Calculated properties

At the DFT-PBEsol level, the W-Pt compound WPt₂ (space group Immm) shows a magnetic moment of 0.00 μB per formula unit.
At the r2SCAN+rVV10 level, BaBiN (space group Pmmn) shows a magnetic moment of 0.00 μB/formula unit.
According to DFT-PBEsol, the Pd-Fe compound PdFe₂ (space group Immm) has a net magnetic moment of 5.89 μB/formula unit.
At the PBEsol+SOC level, the Ir-Co compound Ir₄Co (space group I4/m) (remark: other calculations of this phase find no net moment) shows a magnetic moment of 1.24 μB per formula unit.
At the DFT (r2SCAN) level, HoOs3IrP12 (space group R-3) (remark: 4f moments left out) shows a magnetic moment per formula unit of 0.00 μB.
At the DFT (r2SCAN) level, Mn2Al5 (space group C2/m) shows a magnetic moment per formula unit of 0.00 μB.
According to DFT (r2SCAN), the Ti-Ta-In compound Ti₃TaIn₂ (space group P3̄m1) has a total spin moment per formula unit of 0.00 μB.
According to r2SCAN+rVV10, the cesium tin tantalum sulfide CsSnTaS₅ (space group P1) has a magnetic moment of 0.00 μB per formula unit.
According to r2SCAN+rVV10, the silver gold fluoride AgAuF₅ (space group C2) has a magnetic moment per formula unit of 0.00 μB.
At the TM level, the vanadium indium oxide V₂InO₆ (space group C2/m) (remark: other calculations of this phase find no net moment) shows a magnetic moment of 1.00 μB/formula unit.
According to DFT (r2SCAN), Cd₄OS₃ (space group Pmn2₁) has a magnetic moment of 0.00 μB/formula unit.
At the hybrid DFT (HSE06) level, EuLaZnIn (space group Imm2) (remark: another spin order may be lower) shows a total magnetic moment of 7.20 μB/formula unit.
At the r2SCAN+rVV10 level, KCuS (space group Pnma) shows a net magnetic moment of 0.00 μB per formula unit.
At the r2SCAN+D4 level, IO₃ (space group P1̄) shows a net magnetisation of 0.00 μB per formula unit.
According to r2SCAN+rVV10, Bi₈Hg₂Pb₄Pt₁₅Te₂ (space group R3̄m) has a net magnetisation of 0.00 μB per formula unit.
At the DFT (r2SCAN) level, MoCoP (space group Pnma) (remark: the magnetic order is undecided) shows a total magnetic moment of 0.14 μB/formula unit.
According to DFT (r2SCAN), GeMg₃N₃ (space group R3̄) has a net moment m per formula unit of 0.00 μ_B.
At the DFT (r2SCAN) level, Cu₂MgSSe₃Si (space group Cm) shows a total spin moment per formula unit of 0.00 μB.
According to DFT (r2SCAN), LaTiVO6 (space group P-1) has a net moment m per formula unit of 0.00 μ_B.
At the DFT (r2SCAN) level, CCs₄I₃N (space group R3m) shows a net moment m per formula unit of 0.00 μ_B.
According to DFT (r2SCAN), the zinc bismuth vanadium oxide Zn₂BiVO₆ (space group P1̄) has a magnetic moment of 0.00 μB per formula unit.
According to DFT (r2SCAN), the copper oxide Cu₄O (space group Pmma) has a magnetic moment of 0.00 μB per formula unit.
At the DFT-PBE level, Ni₂SSe (space group P6̄m2) shows a total spin moment of 0.00 μB per formula unit.
At the r2SCANh level, the strontium niobium oxide SrNb₆O₁₆ (space group Amm2) shows a magnetic moment per formula unit of 0.00 μB.
According to r2SCAN+rVV10, Bi9Sn8Te9 (space group C2/m) has a magnetic moment of 0.00 μB/formula unit.
According to DFT (r2SCAN), the silver titanium molybdenum oxide AgTiMoO₆ (space group P1) has a net magnetic moment of 0.00 μB per formula unit.
At the r2SCAN+rVV10 level, the Li-Zr-Pt-In compound LiZrPtIn (space group F4̄3m) shows a net moment of 0.00 μB/formula unit.
According to DFT (r2SCAN), the lanthanum nickel rhodium antimonide LaNiRhSb₂ (space group P4/nmm) has a net magnetic moment of 0.00 μB per formula unit.
According to DFT (r2SCAN), the potassium lithium scandium sulfide KLi₄ScS₄ (space group R3m) has a net magnetisation of 0.00 μB per formula unit.
At the revTPSS level, the iron gallium germanide Fe₄Ga₃Ge (space group Im3̄m) shows a net magnetisation of 1.46 μB per formula unit.
According to r2SCAN+rVV10, the lanthanum yttrium selenide La₂Y₃Se₄ (space group Immm) has a magnetic moment per formula unit of 1.14 μB.
At the DFT-PBEsol level, Mn2AlGa (space group P4/mmm) (remark: other calculations of this phase find no net moment) shows a net magnetisation of 3.62 μB per formula unit.